At the SCAN level, Ba₄Ga₄SnSe₁₂ in P4̄2₁c shows a unit cell volume (42 atoms) of 1233 Å³.
According to optB88-vdW, In4AlN4Sb in R3m has a conventional cell volume (hexagonal axes) of 556.0 Å³ and a number of atoms in the cell of 30.
According to r²SCAN, L12 TiIr₃ in Pm3̄m has a volume of the conventional unit cell of 57.12 Å³ and a number of formula units Z of 1.
At the PBEsol level, ZrCo₃B₂ in P6/mmm shows a unit cell volume (6 atoms) of 60.18 Å³.
According to r2SCAN+D3(BJ), ZrSnS₂Te₂ in P3m1 has a conventional cell volume of 163.9 Å³, a number of formula units Z of 1 and a volume per atom of 27.32 Å³.
At the optPBE-vdW level, Ag₂AlF₅ in Immm shows a cell volume V of 218.1 Å³ and a number of atoms in the cell of 16.
At the PET-OMat-S+D3(BJ) (machine-learned potential) level, InGa3As4 in P-4m2 shows a volume of the unit cell (8 atoms) of 194.4 Å³ and a volume per atom of 24.30 Å³.
According to r²SCAN, Cu₂BiAlSe₄ in I4̄2m has a volume of the conventional unit cell (16 atoms) of 391.6 Å³.